- rubidium diselenite in P1, #1: derived from G0W0@HSE06 one-shot GW bandgap correction ΔE_g on top of HSE06 1.99 eV